compound, space group, system, method, result
orthorhombic Ba₂Si₅N₈, Pmn2₁, -, DFT-r2SCAN, CV at 50 K 30 J/(mol K); CV at 100 K 78 J/(mol K); CV at 200 K 166 J/(mol K); CV at 298 K 231 J/(mol K); CV at 600 K 321 J/(mol K); CV at 1000 K 352 J/(mol K)
hexagonal Zn₃Mn, P6₃/mmc, -, DFT-r2SCAN, convex hull distance ΔE_hull 0.0 meV/atom; energy of cohesion 2.01 eV/atom; D(EF) 0.39 per eV per atom; Sommerfeld constant without mass enhancement 3.64 mJ/(mol K²); density 7.48 g cm⁻³
monoclinic TiZr₂C₂, C2/m, "double counting: fixed, bands: pbesol, kelvin: 600", PBEsol+DMFT at 600 K with a fixed double counting, "magnetic-ion character at the poorer band edge in DMFT, set to 0 if gapless or if a wide band determines the gap 0.00 %; electronic heat capacity coefficient by DMFT 5.25 mJ/(mol K²)"
Li2MnSiO4, Pc, -, r2SCAN+U, CV at 50 K 13.6 J/(mol K); CV at 100 K 44.0 J/(mol K); CV at 200 K 102.4 J/(mol K); CV at 298 K 137.6 J/(mol K); CV at 600 K 178.4 J/(mol K); CV at 1000 K 191.2 J/(mol K)